## Pd5Al3 (116) surface in I4/mmm
r2SCAN results
remark: perhaps lowered by a distortion
surface formation energy: 1.5 J/m^2

## half-Heusler ZrPdSn
r2SCAN results
remark: signs depend on the cell's orientation
nonlinear optical coefficient d14: -150 pm/V

## Ca2MgTeO6 in C2/m
r2SCAN+D3(BJ)-ATM results
enthalpy of formation: -2.6 eV per atom

## chalcopyrite zinc silicon arsenide in I-42d
r2SCAN results
enthalpy of formation: -0.3 eV per atom
lab value: formation enthalpy -92.9 kJ/mol

## Sr2CrO4Cl in Pbcm
r2SCAN+U results
electric field gradient Vzz at Cr: -5.31 ×10²¹ V/m²
EFG asymmetry parameter η at the Cr site: 0.41
modulus of the chromium nuclear quadrupole coupling e²Qq/h: 19.3 MHz
highest Cr NQR frequency: 9.89 MHz
electric field gradient Vzz at Cl: -2.76 ×10²¹ V/m²
EFG asymmetry parameter η at the Cl site: 0.40

## Ra2AgIO6 in Fm-3m
r2SCAN results
closest I–O contact distance: 1.90 Å
closest Ag–O contact distance: 2.39 Å
closest Ra–O contact distance: 3.04 Å

## Sr2Ge2Sb in P4/mbm
r2SCAN+rVV10 results
unscreened Drude plasma energy: 3.53 eV
lowest unscreened intraband plasma energy over electric-field directions: 3.39 eV
lowest plasmon frequency: 13.40 eV
−Re(ε)/Im(ε) at a wavelength of 633 nm: 0.19
fraction of incident sunlight absorbed by an opaque specimen: 46 %
fraction of daylight transmitted by a 10-nm-thick film: 24 %

## CuPd(110)–MoO2(−101) interface
r2SCAN+rVV10 results
work of separation: 1.33 J/m^2
W_adh (upper limit 2 × metal surface energy): 1.33 J/m^2
contact angle: 109 degrees
interfacial distance: 1.66 Å

## C in Fd-3m, Mg on C's site next to Mg on C's site
r2SCAN results
remark: Mg_C–Mg_C(+2) is lower with its parts further apart; Mg_C–Mg_C(+2) may not be converged; a lower state of Mg_C–Mg_C(+2) may be missing
metastable E(+/2+) - E_VBM: 1.70 eV

## C2H5ClCuO4 in P21/c
r2SCAN+rVV10 results
average electron effective mass: 14.00 m_0

## KLiCrO4 in Pna21
r2SCAN results
compression modulus: 31 GPa

## CuZn2Al in I4/mmm
r2SCAN+D4 results
density of states within about 0.2 eV of the Fermi energy: 0.303 states/eV per atom
Fermi-surface average of vF: 11.20 10⁵ m/s

## C14H14N4O3 in P-1
r2SCAN+rVV10 results
energy separation between the two highest valence bands: 0.07 eV

## hexagonal MoN(10-10) on top of cubic Si(110)
r2SCAN+rVV10 results
shortest interfacial contact distance: 1.78 Å
interfacial dipole: 0.122 eV

## melilite-type Sr2MgGe2O7, lanthanum-for-strontium substitution
r2SCAN with HSE06 band edges results
number of unpaired electrons (q = +1): 0.00
number of unpaired electrons (q = 0): 1
number of unpaired electrons (q = -1): 0.00

## Sr3Sn2 in P43212
r2SCAN shifted to the HSE06 gap results
calculated absorption threshold measured from the band-gap energy: 0.26 eV
energy at which direct absorption first reaches 10 per micrometre: 1.01 eV
direct absorption coefficient at 589 nm: 59 per μm
limiting efficiency of a 0.5-micrometre-thick solar cell based on the direct absorption spectrum: 14.9 %